First-principles data

r2SCAN predicts that Al$_{11}$O$_{15}$N (P1) has an entropy of lattice vibrations at 50 K of 3 J/(mol K), an entropy of lattice vibrations at 100 K of 30 J/(mol K), an entropy of lattice vibrations at 200 K of 148 J/(mol K), an entropy of lattice vibrations at 298 K of 292 J/(mol K), an entropy of lattice vibrations at 600 K of 653 J/(mol K) and an entropy of lattice vibrations at 1000 K of 969 J/(mol K).

r2SCAN+rVV10 predicts that C$_7$H$_6$N$_4$S (P$\bar{1}$) has an entropy of lattice vibrations at 50 K of 29 J/(mol K), an entropy of lattice vibrations at 100 K of 74 J/(mol K), an entropy of lattice vibrations at 200 K of 153 J/(mol K), an entropy of lattice vibrations at 298 K of 218 J/(mol K), an entropy of lattice vibrations at 600 K of 383 J/(mol K) and an entropy of lattice vibrations at 1000 K of 551 J/(mol K).

r2SCAN+U+rVV10 predicts that Mn$_4$SiO$_7$TeBr$_2$ (P2$_1$/m) has an entropy of lattice vibrations at 50 K of 44 J/(mol K), an entropy of lattice vibrations at 100 K of 125 J/(mol K), an entropy of lattice vibrations at 200 K of 267 J/(mol K), an entropy of lattice vibrations at 298 K of 376 J/(mol K), an entropy of lattice vibrations at 600 K of 604 J/(mol K) and an entropy of lattice vibrations at 1000 K of 788 J/(mol K).

r2SCAN gives IrIn$_6$O$_{12}$ (R$\bar{3}$) an entropy of lattice vibrations at 50 K of 30 J/(mol K), an entropy of lattice vibrations at 100 K of 108 J/(mol K), an entropy of lattice vibrations at 200 K of 270 J/(mol K), an entropy of lattice vibrations at 298 K of 405 J/(mol K), an entropy of lattice vibrations at 600 K of 694 J/(mol K) and an entropy of lattice vibrations at 1000 K of 925 J/(mol K).

r2SCAN+U predicts that MoLaO$_4$ (Cmcm) has an entropy of lattice vibrations at 50 K of 12.0 J/(mol K), an entropy of lattice vibrations at 100 K of 38.4 J/(mol K), an entropy of lattice vibrations at 200 K of 91.8 J/(mol K), an entropy of lattice vibrations at 298 K of 134.4 J/(mol K), an entropy of lattice vibrations at 600 K of 225.0 J/(mol K) and an entropy of lattice vibrations at 1000 K of 298.2 J/(mol K).

r2SCAN predicts that PtCuBa$_3$O$_6$ (C2/c) has an entropy of lattice vibrations at 50 K of 26 J/(mol K), an entropy of lattice vibrations at 100 K of 87 J/(mol K), an entropy of lattice vibrations at 200 K of 196 J/(mol K), an entropy of lattice vibrations at 298 K of 282 J/(mol K), an entropy of lattice vibrations at 600 K of 455 J/(mol K) and an entropy of lattice vibrations at 1000 K of 591 J/(mol K).

r2SCAN predicts that corundum-type Nb$_2$Mg$_4$O$_9$ has an entropy of lattice vibrations at 50 K of 8 J/(mol K), an entropy of lattice vibrations at 100 K of 40 J/(mol K), an entropy of lattice vibrations at 200 K of 141 J/(mol K), an entropy of lattice vibrations at 298 K of 238 J/(mol K), an entropy of lattice vibrations at 600 K of 459 J/(mol K) and an entropy of lattice vibrations at 1000 K of 640 J/(mol K).

r2SCAN predicts that Rb2AgF5 (P4/mmm) has an entropy of lattice vibrations at 50 K of 48.0 J/(mol K), an entropy of lattice vibrations at 100 K of 117.6 J/(mol K), an entropy of lattice vibrations at 200 K of 219.2 J/(mol K), an entropy of lattice vibrations at 298 K of 288.8 J/(mol K), an entropy of lattice vibrations at 600 K of 420.8 J/(mol K) and an entropy of lattice vibrations at 1000 K of 521.6 J/(mol K).